Calculated properties

ZrN(100) (Fm$\bar{3}$m)/Lu$_{2}$Si$_{2}$O$_{7}$(110) (C2/m) stack | r2SCAN+rVV10 (remark: this method failed a lab check: work of separation) | work per unit area to separate the interface into two free surfaces 1.62 J/m^2
Sr$_{2}$YCu$_{2}$NiO$_{7}$ (Ima2, orthorhombic) | r2SCAN+U | n-type DOS effective mass 1.9 mₑ | effective density of states in the conduction band at room temperature 6.3e+19 per cm³ | spacing of the two lowest conduction bands in the spin channel of the CBM 0.00 eV | hole effective mass 0.66 mₑ | density of states effective mass of holes 2.1 mₑ | effective density of states at the valence band edge at room temperature 7.8e+19 per cm³
amorphous B47Al33Si20 oxynitride with 45% N | r2SCAN+rVV10 (remark: a learned potential made the glass) | longitudinal sound speed c$_{L}$ 7.67 km/s | transverse sound velocity v$_{t}$ 4.35 km/s
La$_{2}$MgNi$_{3}$As$_{4}$ (P$\bar{4}$m2, tetragonal) | r2SCAN meta-GGA | lanthanum 5d density of states at the Fermi energy per eV per lanthanum atom 0.22 | lanthanum 4f density of states at the Fermi energy per eV per lanthanum atom 0.094 | nickel 3d density of states at the Fermi energy per eV per nickel atom 0.59 | arsenic 4s density of states at the Fermi energy per eV per arsenic atom 0.033 | arsenic 4p density of states at the Fermi energy per eV per arsenic atom 0.26
Sr$_{2}$Mg$_{5}$In$_{3}$ (Ibam, orthorhombic) | r2SCAN meta-GGA | V$_{zz}$(Sr) 2.44 ×10²¹ V/m² | electric field gradient asymmetry η at the strontium nucleus 0.15 | Sr quadrupolar coupling constant C$_{Q}$ (absolute value) 18.0 MHz | frequency of the uppermost Sr NQR line 2.99 MHz
PtCu3 (R-3m) | DFT (PBEsol) | mean atomic volume 12.5 Å3/atom
Sr2VN3 (C2/c) | HSE06 hybrid DFT | calculated band gap 2.54 eV
Sr$_{3}$Pd$_{4}$Ge$_{4}$ (Immm, orthorhombic) | r2SCAN meta-GGA | λ$_{e}$-ph 0.49 | Σλ_ν/λ for the three lowest phonon branches (ν = 1–3) 32 % | critical temperature for superconductivity 0.65 K | anisotropic superconducting transition temperature 1.1 K | Tc (McMillan) 0.76 K | Allen–Dynes T$_{c}$ 0.78 K
MgCuAl$_{3}$ (Pnma, orthorhombic) | r2SCAN meta-GGA | Cu–Al nearest-neighbor distance 2.41 Å | Mg–Cu nearest-neighbor distance 2.78 Å
Mg$_{2}$RhB$_{6}$ (Pbam, orthorhombic) | r2SCAN meta-GGA | shear modulus G 143 GPa | modulus of elasticity 344 GPa | Poisson coefficient 0.20 | theoretical density 4.28 g/cm^3 | B 191 GPa | universal anisotropy index A^U 0.57
NdAlO$_{3}$ perovskite (R$\bar{3}$c, rhombohedral), at 600 K | r2SCAN meta-GGA | median phonon mean free path for heat conduction 1.6 nm | median heat-carrier speed 3.4 km/s | median relaxation time of heat-carrying phonons 0.48 ps
La$_{3}$AlC$_{3}$ (Pmma, orthorhombic) | r2SCAN+rVV10 | mean La Bader volume 24.2 Å^3 | mean Al Bader volume 27.6 Å^3 | mean C Bader volume 17.3 Å^3